First-principles data

Ga2GeSe (space group I-42d) by r²SCAN -> unit cell volume (16 atoms) 380.0 Å³
RbCrCl₃ (space group P-1) by r2SCAN+U+rVV10 -> unit cell volume (10 atoms) 259.4 Å³, volume per atom 25.94 Å³